Task: estimate the r²SCAN+SOC result for Cu$_{4}$Si (Cmmm, orthorhombic).
Answer: volume of the conventional unit cell (Z = 2) 128.3 Å³

Task: estimate the DFT (r2SCAN) result for GdCuZnP2 (P3m1).
Answer: volume of the conventional unit cell 89.70 Å³ and number of atoms in the cell 5

Task: estimate the PET-OMAD-S (machine-learned potential) result for Cd2TaN3 (Cmc21).
Answer: volume of the conventional unit cell 363.4 Å³, number of formula units Z 4 and volume per atom 15.14 Å³

Task: estimate the r²SCAN+rVV10 result for ZrTi2N3 (P4/mmm).
Answer: volume of the conventional unit cell (12 atoms) 125.1 Å³ and volume per atom 10.43 Å³

Q: What does hybrid DFT (HSE06) give for Hg$_{4}$BeTe$_{5}$ (I$\bar{4}$, tetragonal)?
A: The volume of the conventional unit cell is 642.8 Å³, the number of formula units Z is 2 and the volume per atom is 32.14 Å³.

Q: What does DFT (r2SCAN) give for Ca$_{2}$SiO$_{4}$ (P6$_{3}$mc, hexagonal)?
A: The volume of the conventional unit cell is 192.5 Å³ and the number of atoms in the cell is 14.

Q: What does vdW-DF-C09 give for Al$_{7}$Ti (Fm$\bar{3}$m, cubic)?
A: The volume of the conventional unit cell is 516.9 Å³ and the number of formula units Z is 4.

Task: estimate the DFT (PBEsol) result for Ni$_{2}$ScP$_{2}$ (I4/mmm, tetragonal).
Answer: volume of the conventional unit cell 127.1 Å³, number of formula units Z 2 and volume per atom 12.71 Å³

Q: What does DFT (r2SCAN) give for Y2Ga3Al3 (Pmmm)?
A: The volume of the conventional unit cell is 152.4 Å³ and the number of formula units Z is 1.

Q: What does DFT (r2SCAN) give for KSb5O12 (R3m)?
A: The volume of the conventional unit cell (hexagonal axes) is 828.9 Å³ and the number of atoms in the cell is 54.

Task: estimate the r²SCAN+rVV10 result for PaLi$_{2}$Se$_{3}$ (Immm, orthorhombic).
Answer: volume of the conventional unit cell 274.7 Å³ and number of atoms in the cell 12

Task: estimate the DFT (PBEsol) result for CuPt-ordered InGaSb2 (R3m).
Answer: volume of the conventional unit cell (hexagonal axes) 379.3 Å³, number of formula units Z 3 and volume per atom 31.60 Å³

Task: estimate the MACE-MPA-0 (machine-learned potential) result for ZrNb4 (C2/m) (remark: doubtful: it relaxed to a cell whose proportions differ from the given one's by over 8%).
Answer: volume of the conventional unit cell 191.6 Å³, number of atoms in the cell 10 and volume per atom 19.16 Å³

Q: What does hybrid DFT (HSE06) give for Cd$_{2}$RbCsSbAs (P1, triclinic)?
A: The volume of the conventional unit cell (24 atoms) is 811.0 Å³.

Q: What does DFT (r2SCAN) give for RhYH$_{3}$ (Cmcm, orthorhombic)?
A: The volume of the conventional unit cell is 200.6 Å³ and the number of formula units Z is 4.

Q: What does DFT (LDA) give for pyrite-type PbO$_{2}$ (Pa$\bar{3}$, cubic)?
A: The volume of the conventional unit cell is 150.8 Å³ and the number of formula units Z is 4.

Task: estimate the PET-OMat-S (machine-learned potential) result for Be$_{2}$Si$_{2}$PSb$_{3}$ (C2, monoclinic).
Answer: volume of the conventional unit cell 363.3 Å³, number of formula units Z 2 and volume per atom 22.71 Å³

Task: estimate the hybrid DFT (HSE06) result for PtMgBaGe$_{2}$ (I$\bar{4}$m2, tetragonal).
Answer: volume of the conventional unit cell (Z = 2) 220.2 Å³

Task: estimate the DFT (r2SCAN) result for PdNiO$_{4}$ (P2/c, monoclinic).
Answer: volume of the conventional unit cell 133.3 Å³ and number of formula units Z 2

Task: estimate the r²SCAN+D3(BJ)-ATM result for CsO (Cmce, orthorhombic).
Answer: volume of the conventional unit cell 414.7 Å³ and number of atoms in the cell 16

Task: estimate the r²SCAN+rVV10 result for half-Heusler SnPdZr.
Answer: volume of the conventional unit cell 254.4 Å³ and number of formula units Z 4

Q: What does DFT (r2SCAN) give for PtNiAs (P4/nmm, tetragonal)?
A: The volume of the conventional unit cell is 85.32 Å³ and the number of formula units Z is 2.

Q: What does revTPSS give for GeSi3 (R-3m)?
A: The volume of the conventional unit cell (hexagonal axes) is 264.5 Å³, the number of formula units Z is 3 and the volume per atom is 22.05 Å³.

Q: What does r²SCAN+rVV10 give for Rb3Fe2Se4 (Pnma)?
A: The volume of the conventional unit cell (Z = 4) is 1074 Å³.

Q: What does PET-OMAD-S (machine-learned potential) give for NbAlO$_{4}$ (P2/c, monoclinic)?
A: The volume of the conventional unit cell (12 atoms) is 120.4 Å³.

Task: estimate the r²SCAN+rVV10 result for Be$_{3}$RbH$_{7}$ (P3m1, trigonal).
Answer: volume of the conventional unit cell 120.6 Å³, number of formula units Z 1 and volume per atom 10.96 Å³

Q: What does DFT (PBE) give for Ni$_{3}$IrSi$_{8}$ (P4/mmm, tetragonal)?
A: The volume of the conventional unit cell (12 atoms) is 167.0 Å³.

Q: What does PET-OMAD-S (machine-learned potential) give for K4P3I3 (Cm)?
A: The volume of the conventional unit cell (Z = 2) is 883.9 Å³.

Q: What does DFT (r2SCAN) give for CdK$_{3}$B$_{5}$O$_{10}$ (P2$_{1}$/c, monoclinic)?
A: The volume of the conventional unit cell is 1024 Å³ and the number of formula units Z is 4.

Task: estimate the SevenNet-0 (machine-learned potential) result for Ta$_{2}$YLaO$_{8}$ (C2, monoclinic).
Answer: volume of the conventional unit cell 320.8 Å³ and number of atoms in the cell 24

Q: What does rVV10 give for GeSiCSn (P3m1, trigonal)?
A: The volume of the conventional unit cell (Z = 3) is 226.7 Å³.

Q: What does DFT (r2SCAN) give for PdCu5Al2 (P4/mmm)?
A: The volume of the conventional unit cell (Z = 1) is 99.92 Å³.